DFT results

Formula, Symmetry, Case, observed, Method, Remark, Result
rock-salt sodium iodide, -, -, bulk modulus 14.5 GPa, revPBE, -, K0 12 GPa
beta-NaFeO2-type zinc germanium nitride, -, Ge vacancy, -, r²SCAN with HSE06 band edges, further charges may be stable, "E_ZPL (hole capture, initial charge 0) 1.68 eV; Franck–Condon shift for hole capture at charge 0 0.67 eV; emission maximum assuming radiative hole capture by a center of charge 0 1.01 eV; PL FWHM (300 K, hole capture, initial charge 0) 0.52 eV"
tetragonal cobalt digermanide (CoGe₂), P4₂/mnm, +1% biaxial strain in the (001) plane, -, PBEsol+DMFT, -, largest paramagnetic-state d-shell local moment at long times 0.190 Bohr magnetons; largest equal-time local magnetic moment of any d shell 1.352 Bohr magnetons; mass enhancement m*/m 1.279
YMg4Pt5, P4/mmm, -, -, r2SCAN meta-GGA, -, real part of the dielectric constant at a wavelength of 633 nm -13; absorptive part ε2 of the complex permittivity for 633 nm light 14